Computed values

nickel germanide (NiGe₂) in Fm-3m, cubic; LDA; ΔE_f: -0.2 eV/atom
scandium nitride (Sc₂N₃) in P-3m1, trigonal; r²SCAN; ΔE_f: -0.6 eV/atom
Co1 O4 S1 in P3₁21, trigonal; r²SCAN+U; ΔE_f: -1.5 eV/atom; vs measured: Co1 O4 S1 (phase not stated): formation enthalpy = -205.5 kcal/mol (298 K)
chromium platinum boride (Cr₃PtB₃) in Cmcm, orthorhombic; r²SCAN; ΔE_f: -0.3 eV/atom
Ca₂PdSn intermetallic in P4/mmm, tetragonal; GGA-PBEsol; ΔE_f: -0.7 eV/atom
downeyite (SeO₂); PBE0; ΔE_f: -0.6 eV/atom; vs measured: formation enthalpy = -225.1 kJ/mol (298 K)
strontium platinum zinc germanide (Sr₂PtZn₄Ge₃) in P-4m2, tetragonal; r²SCAN; ΔE_f: -0.5 eV/atom
indium yttrium selenide (InYSe₂) in Cccm, orthorhombic; r²SCAN; ΔE_f: -1.2 eV/atom
scandium indium tungsten oxide (Sc₃In₃WO₁₂) in R3, rhombohedral; LAK (remark: doubtful: it includes the strain energy of another functional's geometry); ΔE_f: -2.8 eV/atom
ScHfAl₆ intermetallic in P4/mmm, tetragonal; r²SCAN; ΔE_f: -0.5 eV/atom
Mg₃Sn₅ intermetallic in Cmmm, orthorhombic; r²SCAN; ΔE_f: 0.0 eV/atom
Cd₇Cu intermetallic in Cmmm, orthorhombic; PET-MAD-S 1.6 (machine-learned potential); ΔE_f: 0.0 eV/atom
HfNiCuAl intermetallic in P-3m1, trigonal; HSE06; ΔE_f: -0.5 eV/atom
calcium lanthanum silver fluoride (Ca₂LaAgF₈) in I4/mmm, tetragonal; HSE06; ΔE_f: -3.7 eV/atom
Fe2Ni6Pt in C2/m; r²SCAN; ΔE_f: -0.1 eV/atom
Rb2Ce2HfS6 in C2/m; r²SCAN+rVV10; ΔE_f: -2.0 eV/atom